Q: What does DFT (LDA) give for Sn5Ga3 in Pmmm, No. 47?
A: The cell volume V (Z = 1) is 184.2 Å³.

Q: What does DFT-PBE give for GaAs in R-3m, No. 166?
A: The cell volume V (hexagonal axes, 12 atoms) is 292.5 Å³.

Q: What does PET-OMat-S (machine-learned potential) give for Zn2Cu2Ca3P4 in P-3m1, No. 164?
A: The cell volume V is 208.1 Å³ and the number of atoms in the cell is 11.

Q: What does DFT-PBEsol give for Co4Ir3 in Imm2, No. 44 (remark: not the ground state)?
A: The cell volume V (Z = 2) is 168.5 Å³.

Task: estimate the MACE-MPA-0 (machine-learned potential) result for ZnB4Ge in Pmmm, No. 47.
Answer: cell volume V 59.51 Å³ and number of atoms in the cell 6

Task: estimate the DFT (r2SCAN) result for SnHg3Ca in Pm-3m, No. 221.
Answer: cell volume V 384.1 Å³ and number of atoms in the cell 15

Task: estimate the hybrid DFT (HSE06) result for Pb3SrSe4 in Cmmm, No. 65.
Answer: cell volume V (Z = 2) 477.4 Å³

Task: estimate the DFT (r2SCAN) result for PtHfSi2 in Pmc2_1, No. 26.
Answer: cell volume V 132.2 Å³ and number of atoms in the cell 8

Task: estimate the PET-OMat-S+D3(BJ) (machine-learned potential) result for MoW2S6 in Cm, No. 8.
Answer: cell volume V (Z = 2) 316.7 Å³

Q: What does PET-MAD-S 1.6 (machine-learned potential) give for AlIn2P2Sb in P3m1, No. 156?
A: The cell volume V (Z = 1) is 159.5 Å³.

Task: estimate the MACE-MPA-0 (machine-learned potential) result for KAuO2 in Cmcm.
Answer: cell volume V 335.8 Å³, number of atoms in the cell 16 and volume per atom 20.99 Å³

Task: estimate the SOGGA11 result for Ti3W2Ru in P4/mmm.
Answer: cell volume V (Z = 1) 95.27 Å³ and volume per atom 15.88 Å³

Q: What does r2SCAN+U give for Co4B6O13 in I-43m, No. 217?
A: The cell volume V (46 atoms) is 420.0 Å³.

Task: estimate the PET-OMat-S (machine-learned potential) result for Ti2W in I4/mmm, No. 139.
Answer: cell volume V (6 atoms) 100.6 Å³ and volume per atom 16.77 Å³

Q: What does DFT (r2SCAN) give for BiPd5Cr in P4/mmm, No. 123?
A: The cell volume V (Z = 1) is 120.6 Å³.

Task: estimate the hybrid DFT (HSE06) result for α-GaLiO2.
Answer: cell volume V (hexagonal axes, Z = 3) 105.5 Å³ and volume per atom 8.790 Å³

Task: estimate the DFT (r2SCAN) result for Ni2MgGd2 in P4/mbm, No. 127.
Answer: cell volume V (Z = 2) 204.7 Å³ and volume per atom 20.47 Å³

Q: What does MACE-MPA-0 (machine-learned potential) give for Sn4CoMn in I422, No. 97?
A: The cell volume V (12 atoms) is 234.4 Å³ and the volume per atom is 19.53 Å³.

Task: estimate the DFT (r2SCAN) result for RuTiO4 in P-42_1m, No. 113.
Answer: cell volume V 125.2 Å³, number of atoms in the cell 12 and volume per atom 10.43 Å³

Task: estimate the DFT-PBE result for NbCrSr2O6 in Fm-3m, No. 225.
Answer: cell volume V 498.0 Å³ and number of atoms in the cell 40

Task: estimate the PBE0 result for Al2AgAsSe2 in I-4m2, No. 119.
Answer: cell volume V (12 atoms) 289.5 Å³ and volume per atom 24.13 Å³

Task: estimate the DFT (r2SCAN) result for Ga3Sc2Nd3O12 garnet.
Answer: cell volume V 2062 Å³, number of atoms in the cell 160 and volume per atom 12.89 Å³

Task: estimate the DFT-PBEsol result for Zn2Mg in Cmcm, No. 63.
Answer: cell volume V 195.7 Å³ and number of atoms in the cell 12

Task: estimate the DFT (r2SCAN) result for Sn2Ca3Li4N6 in C2/m, No. 12.
Answer: cell volume V (30 atoms) 404.7 Å³

Task: estimate the PET-MAD-S 1.6 (machine-learned potential) result for Ge3Sn3N8 in Imm2, No. 44.
Answer: cell volume V 324.2 Å³ and number of formula units Z 2

Task: estimate the LAK result for hcp Ir in P6_3/mmc, No. 194.
Answer: cell volume V 29.41 Å³ and number of atoms in the cell 2

Q: What does DFT (LDA) give for NbAs in I41md?
A: The cell volume V (Z = 4) is 136.6 Å³.

Task: estimate the PET-OMAD-S (machine-learned potential) result for In2SbBi in I-42d, No. 122.
Answer: cell volume V (Z = 4) 579.2 Å³ and volume per atom 36.20 Å³

Task: estimate the DFT (r2SCAN) result for Ga6Mn6Zr in Imm2, No. 44.
Answer: cell volume V (Z = 2) 392.6 Å³

Task: estimate the r2SCAN+D3(BJ)-ATM result for Ga2O3 in P6_3/mmc, No. 194.
Answer: cell volume V (Z = 2) 101.4 Å³

Task: estimate the DFT-PBEsol result for Fr6Te2SeS in P3.
Answer: cell volume V 473.1 Å³ and number of atoms in the cell 10

Q: What does DFT (r2SCAN) give for Ag6SrSi2 in P4/mmm, No. 123?
A: The cell volume V is 170.8 Å³ and the number of formula units Z is 1.